First-principles data

With HSE06 + SOC, we obtain for Al0.9375Ga0.0625N/Al0.1875Ga0.8125N on GaN(0001) (remark: this method failed a lab check: barrier for holes) a VBM of Al<sub>0.9375</sub>Ga<sub>0.0625</sub>N relative to Al<sub>0.1875</sub>Ga<sub>0.8125</sub>N of -0.344 eV.
Calculations on a (110)-oriented surface of Bi<sub>2</sub>Ge<sub>2</sub>O<sub>7</sub> [C2/m] (11.3 Å film) with r2SCAN+D3(BJ) yield a valence band maximum below the vacuum level of 6.37 eV.
With r2SCAN+rVV10, we obtain for Pr3Au3Sb4 [I-43d] (remark: 4f levels left out) an energy above the ground-state hull of 0.0 meV/atom, a density of 9.74 g cm⁻³ and an E<sub>form</sub> (SOC) of -1.012 eV atom⁻¹.
With WC, we obtain for zinc-blende magnesium selenide [F-43m] a volume per atom of 26.2 Å^3/atom.
Calculations on FeMnB<sub>3</sub> [Cmcm] with DFT-r2SCAN yield a volume per atom of 8.2 Å^3/atom.
Calculations on Gd2W2O9 [P-1] with DFT-r2SCAN yield a compression modulus of 120 GPa.
With DFT-r2SCAN, we obtain for InBiBa<sub>2</sub>O<sub>6</sub> [Pn-3] a Bi–O nearest-neighbor distance of 2.10 Å, an In–O nearest-neighbor distance of 2.15 Å and a Ba–O nearest-neighbor distance of 2.84 Å.
With DFT-r2SCAN, we obtain for TcCuO<sub>4</sub> [Cmcm] a heat of formation of -1.29 eV atom⁻¹.
With DFT-r2SCAN, we obtain for In<sub>21</sub>Pd<sub>10</sub>Sm<sub>4</sub> [C2/m] a σ<sub>abs</sub>/V for a small spherical nanoparticle in water at λ = 400–700 nm of 15 μm²/μm³ and a σ<sub>abs</sub>/V for a small spherical nanoparticle in water at λ = 700–1350 nm of 4.6 μm²/μm³.
With DFT-r2SCAN, we obtain for Sc<sub>8</sub>CO<sub>3</sub>N<sub>4</sub> [R-3m] a resistivity × MFP, worst axis of 17.8 ×10⁻¹⁶ Ω m².
Calculations on CuV<sub>7</sub> [I4/mmm] with PET-OMat-S (machine-learned potential) yield a G<sub>H</sub> of 32.51 GPa, a polycrystalline Young's modulus (Hill) of 91.59 GPa, a C<sub>11</sub> of 221.8 GPa, a C<sub>12</sub> of 150.2 GPa, a C<sub>13</sub> of 135.1 GPa and a C<sub>33</sub> of 220.5 GPa.
Calculations on LiDySe2 [R-3m] with DFT-r2SCAN yield an electron polaron coupling constant α of 1.61, a binding energy of the electron polaron of 53 meV, a polaronic electron mass of 0.61 m₀, a hole polaron coupling constant (Froehlich alpha) of 2.30 and a binding energy E<sub>pol</sub> of a hole polaron of 76 meV.
Calculations on a sheet of Hf2S3Se [Pm] (4 layers) with HSE06+D3 yield a cleavage energy E<sub>cl</sub> of 0.26 J m⁻².
Calculations on Pt on In's site in amorphous InGaZnO4 (mean over sites) with DFT-HSE06 (remark: this method missed its lab check; a learned potential made the glass; often inside a band) yield an E<sub>vert</sub>(0→-1) referenced to the valence band maximum of 3.45 eV and a 0 → -1 charge transition level below the conduction band bottom, atoms fixed in the relaxed structure of charge state 0 of -0.73 eV.
Calculations on NbNiPd6 [Fmmm] with DFT-r2SCAN yield a d<sub>NN</sub>(Pd–Pd) of 2.69 Å, a Nb–Pd nearest-neighbor distance of 2.71 Å and a Ni–Pd nearest-neighbor distance of 2.71 Å.
Calculations on dipotassium monoxide [P4<sub>2</sub>/mnm] with GW (G0W0@r2SCAN) yield a calculated E<sub>gap</sub> of 1.92 eV.
Calculations on In<sub>2</sub>ZnSeS<sub>3</sub> [P1] with r2SCAN+rVV10 yield a volume per atom of 24.4 Å^3/atom.
With DFT-r2SCAN, we obtain for PtPd<sub>2</sub>Ca<sub>3</sub> [Cmmm] an average interband ε₂ between 800 and 2500 nm of 44.
Calculations on an oxygen divacancy in zinc monoxide with PBE0 yield an association energy for V<sub>O</sub>[0] + V<sub>O</sub>[2+] ⇌ (V<sub>O</sub>-V<sub>O</sub>)[2+] (> 0 is attractive) of 0.28 eV and an association energy for V<sub>O</sub>[0] + V<sub>O</sub>[0] ⇌ (V<sub>O</sub>-V<sub>O</sub>)[0] (> 0 is attractive) of -0.05 eV.
Calculations on ZrCo2B2 [P21/m] with DFT-r2SCAN yield a resistivity × MFP, worst axis of 29.1 ×10⁻¹⁶ Ω m².
Calculations on Rh<sub>6</sub>Mg<sub>2</sub>C [Fm-3m] with DFT-r2SCAN yield a compression modulus of 210 GPa.
Calculations on In<sub>5</sub>Zn<sub>3</sub>La<sub>4</sub> [Pm] with DFT-r2SCAN yield a DOS(E<sub>F</sub>) of 0.48 per eV per atom.
Calculations on C<sub>12</sub>H<sub>10</sub>N<sub>2</sub>S<sub>2</sub> [P2<sub>1</sub>] with r2SCAN+rVV10 yield a B/G of 2.10, a speed of sound (longitudinal) of 3.54 km s⁻¹, a shear sound velocity of 1.91 km s⁻¹, a v<sub>m</sub> of 2.13 km s⁻¹, a Debye characteristic temperature of 288 K and a minimum lattice thermal conductivity of 0.84 W m⁻¹ K⁻¹.
With DFT-r2SCAN, we obtain for PtCo [I4<sub>1</sub>/amd] a Co 3d PDOS per atom integrated over occupied states of 7.6, a Co 3d-band center vs. E<sub>F</sub> (occupied states) of -2.75 eV, a Pt 5d PDOS per atom integrated over occupied states of 9.0 and a Pt 5d-band center vs. E<sub>F</sub> (occupied states) of -3.86 eV.
With DFT-HSE06, we obtain for RhPdTlF<sub>6</sub> [P312] a calculated E<sub>gap</sub> of 3.19 eV.
Calculations on Ga<sub>2</sub>PtSr [Cmcm] with DFT-r2SCAN yield a reflectance at 450 nm of 41 %, a reflectance at 550 nm of 58 %, a reflectance at 633 nm of 61 % and a reflectance at 650 nm of 60 %.
With HSE06 + SOC, we obtain for conduction electrons in scandium sesquiselenide [R-3] a thermoelectric power (TEP) at 600 K with doping of 1e+18 per cubic centimetre of -723 μV/K, a thermoelectric power (TEP) at 600 K with doping of 1e+19 per cubic centimetre of -524 μV/K, a thermoelectric power (TEP) at 600 K with doping of 1e+20 per cubic centimetre of -325 μV/K and a thermoelectric power (TEP) at 600 K with doping of 1e+21 per cubic centimetre of -124 μV/K.
Calculations on the Ge(111)/NiSi interface with DFT-r2SCAN yield an areal energy density of the interface of 0.98 J m⁻².
Calculations on C13H17NO4S [P21] with r2SCAN+rVV10 yield a volume per atom of 9.0 Å^3/atom.
With r2SCAN, against HSE06's band edges, we obtain for Be on B's site in SiB3 [Imma] a defect donor level below the conduction band edge of 1.52 eV, an acceptor energy level E<sub>A</sub> measured from the top of the valence band of 1.52 eV and a distance of the deepest charge transition level from the closer band edge of 0.66 eV.
Calculations on CuNiIr [I4mm] with DFT-HSE06 (remark: without LO-TO splitting) yield a top zone-centre optical mode of 262 1/cm.
With DFT-r2SCAN, we obtain for InZn<sub>2</sub>Pt [P6<sub>3</sub>/mmc] a resistivity × MFP, worst axis of 20.8 ×10⁻¹⁶ Ω m².